Calculated properties

rigid-ion Morse (force field) predicts that Sn₃SiO₈ (space group R3̄) has a unit-cell volume (hexagonal axes, 36 atoms) of 370.1 Å³ and a volume per atom of 10.28 Å³.

SevenNet-0 (machine-learned potential) predicts that Mg₄HgO₅ (space group I4/m) has a unit-cell volume of 217.3 Å³, a number of formula units Z of 2 and a volume per atom of 10.87 Å³.

r²SCAN predicts that BaCo₂O₃ (space group I4₁/amd) has a unit-cell volume (Z = 4) of 332.4 Å³.

optB88-vdW predicts that Tl₂Te (space group C2/c) has a unit-cell volume (Z = 44) of 4575 Å³.